Simulation summary

Q: What does r²SCAN give for intermetallic Sr$_{3}$Au$_{3}$Ga (C2/m, monoclinic)?
A: The Bader volume averaged over Sr sites is 20.8 Å³, the Bader volume averaged over Au sites is 35.9 Å³ and the Bader volume averaged over Ga sites is 21.0 Å³.

Task: estimate the r2SCAN+rVV10 result for KTl3Br4 (Cmmm).
Answer: Bader volume averaged over K sites 21.9 Å³, Bader volume averaged over Tl sites 33.1 Å³ and Bader volume averaged over Br sites 41.3 Å³

Q: What does r2SCAN+rVV10 give for TlLuGeSe$_{3}$ (P2$_{1}$/m, monoclinic)?
A: The Bader volume averaged over Tl sites is 30.3 Å³, the Bader volume averaged over Lu sites is 14.3 Å³, the Bader volume averaged over Ge sites is 18.7 Å³ and the Bader volume averaged over Se sites is 33.5 Å³.

Task: estimate the r²SCAN result for intermetallic Sc$_{3}$Ir$_{4}$Sn (R$\bar{3}$m, rhombohedral).
Answer: Bader volume averaged over Sc sites 9.4 Å³, Bader volume averaged over Ir sites 22.4 Å³ and Bader volume averaged over Sn sites 15.5 Å³

Q: What does r2SCAN+rVV10 give for C$_{19}$H$_{11}$Cl$_{2}$CuN$_{3}$OS$_{2}$ (P$\bar{1}$, triclinic)?
A: The Bader volume averaged over Cu sites is 11.2 Å³, the Bader volume averaged over C sites is 10.2 Å³, the Bader volume averaged over O sites is 14.3 Å³, the Bader volume averaged over N sites is 12.6 Å³, the Bader volume averaged over H sites is 6.0 Å³ and the Bader volume averaged over S sites is 24.2 Å³.

Task: estimate the r²SCAN result for Sc12ZnAl3 (P4/mmm).
Answer: Bader volume averaged over Sc sites 15.9 Å³, Bader volume averaged over Zn sites 34.2 Å³ and Bader volume averaged over Al sites 36.7 Å³

Q: What does r2SCAN+rVV10 give for C$_{7}$H$_{13}$BF$_{3}$N (P2$_{1}$/m, monoclinic)?
A: The Bader volume averaged over C sites is 7.8 Å³, the Bader volume averaged over H sites is 5.9 Å³, the Bader volume averaged over B sites is 1.1 Å³, the Bader volume averaged over N sites is 7.9 Å³ and the Bader volume averaged over F sites is 15.6 Å³.

Task: estimate the r²SCAN result for intermetallic ZrIn (P4/mmm, tetragonal).
Answer: Bader volume averaged over Zr sites 18.4 Å³ and Bader volume averaged over In sites 25.5 Å³

Q: What does r²SCAN give for Na$_{2}$GaAs$_{2}$ (sodium gallium arsenide) (C2/m, monoclinic)?
A: The Bader volume averaged over Na sites is 10.5 Å³, the Bader volume averaged over Ga sites is 18.6 Å³ and the Bader volume averaged over As sites is 38.4 Å³.

Task: estimate the r²SCAN result for HfVCAs (P$\bar{3}$m1, trigonal).
Answer: Bader volume averaged over Hf sites 12.3 Å³, Bader volume averaged over V sites 9.0 Å³, Bader volume averaged over C sites 12.9 Å³ and Bader volume averaged over As sites 20.6 Å³

Q: What does r²SCAN give for YCoGe (yttrium cobalt germanide) (P4/nmm, tetragonal)?
A: The Bader volume averaged over Y sites is 16.5 Å³, the Bader volume averaged over Co sites is 14.1 Å³ and the Bader volume averaged over Ge sites is 25.1 Å³.

Task: estimate the r²SCAN result for intermetallic ScPdZnIn (F$\bar{4}$3m, cubic).
Answer: Bader volume averaged over Sc sites 11.2 Å³, Bader volume averaged over Pd sites 22.1 Å³, Bader volume averaged over Zn sites 17.1 Å³ and Bader volume averaged over In sites 19.7 Å³

Q: What does r²SCAN give for intermetallic Ti$_{2}$IrAl$_{3}$ (P6$_{3}$/mmc, hexagonal)?
A: The Bader volume averaged over Ti sites is 12.1 Å³, the Bader volume averaged over Ir sites is 34.5 Å³ and the Bader volume averaged over Al sites is 9.9 Å³.

Task: estimate the r²SCAN result for Ca2Rh2CuSi3 (Amm2).
Answer: Bader volume averaged over Ca sites 13.2 Å³, Bader volume averaged over Rh sites 20.2 Å³, Bader volume averaged over Cu sites 19.8 Å³ and Bader volume averaged over Si sites 18.1 Å³

Task: estimate the r²SCAN result for Ni6GaB2 (Immm).
Answer: Bader volume averaged over Ni sites 10.3 Å³, Bader volume averaged over Ga sites 10.7 Å³ and Bader volume averaged over B sites 6.9 Å³

Task: estimate the r2SCAN+U+rVV10 result for CsCoMnCl$_{6}$ (cesium cobalt manganese chloride) (C2, monoclinic).
Answer: Bader volume averaged over Cs sites 38.6 Å³, Bader volume averaged over Co sites 10.5 Å³, Bader volume averaged over Mn sites 9.5 Å³ and Bader volume averaged over Cl sites 30.0 Å³